DFT results

r2SCAN+rVV10 gives K1 Nb2 O4 [Pmm2] a volume of 14 Å³/atom.